At the BEEF-vdW level, CuAg (space group P-6m2) shows a resistivity times mean free path, ρλ (in the basal plane) of 7.801 10⁻¹⁶ Ω m² and a resistivity times mean free path, ρλ (along c) of 8.655 10⁻¹⁶ Ω m².
At the r2SCAN+rVV10 level, non-crystalline SiN:H (50 at.% Si, 34 at.% N and 16 at.% H, 2.310 g/cm3) (remark: a learned potential made the glass) shows a mean Born charge (H) of -0.37 e, a mean Born charge (N) of -2.74 e and a mean Born charge (Si) of 1.98 e.
At the r2SCAN level, KAcW2O8 (space group C2/m) shows a computed least direct gap with spin-orbit coupling of 4.14 eV.
According to r2SCAN+SOC, C28H28CuN14 (space group P-1) has an orbital moments (spins along [1 −0.45 −0.25], Cu) of 0.022 μB and an orbital moments (spins along [0.46 −0.21 1], Cu) of 0.023 μB.